Calculated properties

When Ag4Co3ReTe16 [P-1] is calculated with r²SCAN+rVV10 (remark: the magnetic order is undecided), the magnetic moment is 0.58 μB per formula unit.

We ran r2SCAN meta-GGA on K3Fe2Co10As36 [P-3] and found that its net magnetic moment is 0.00 μB per formula unit.

We ran r2SCAN meta-GGA on SmRu₂Al₂B [P4/mmm] (remark: 4f moments left out) and found that its net moment is 0.00 μB/formula unit.

When Ga₂GeSe₄ [P2₁] is calculated with r²SCAN+rVV10, the magnetic moment is 0.00 μB per formula unit.